First-principles data

formula; symmetry; theory; remark; total spin moment per formula unit [μB]
Zn3CrAs2Cl2; Cmm2; PBEsol; another spin order may be lower; 3.96
ZnCu2Pt; P4/mmm; r²SCAN; -; 0.00
TaFeTe4; P-6m2; LDA; another spin order may be lower; 1.57
CsRh2Sb2; I4/mmm; r2SCAN+rVV10; -; 0.00
Cu2LiAs2; C2/m; r2SCAN+rVV10; -; 0.00
Ru3Y2Si3; P4/nmm; r²SCAN; -; 0.00
SBr3; Pm-3m; r2SCAN+D4; -; 0.00
Al3GaN4; Pm; r2SCAN+rVV10; -; 0.00
ZnHgMgP2; I41/acd; r²SCAN; -; 0.00
Co3Cu3Ni2; P2/m; HSE06; another spin order may be lower; 7.27
BiPbPt; P2/m; r²SCAN; -; 0.00
CdHgSe2; P3m1; r²SCAN; -; 0.00
Fe2PtNi5; Pmmm; PBEsol; another spin order may be lower; 9.35
Ir6Pa2B; Fm-3m; r2SCAN+rVV10; -; 0.00
disilicon dinitride oxide; C2/c; r2SCAN+rVV10; -; 0.00
Sr2CaTeO6; Fm-3m; r2SCANh; -; 0.00